{"compound": "NpAuI₅", "space_group": "C2/c", "method": "r²SCAN+rVV10", "Au–I nearest-neighbor distance [Å]": 2.66, "Np–I nearest-neighbor distance [Å]": 2.91}